First-principles data

LaAlBr6 [Pnna] | r2SCAN+U, at the ground state's structure | Ce(III) 5d level depth below E$_{C}$ (est.): 0.88 eV
Cs2 H6 Lu1 Rb1 [Fm$\bar{3}$m, #225] | PBEsol, at the ground state's structure | Ce(III) 5d level depth below E$_{C}$ (est.): 0.95 eV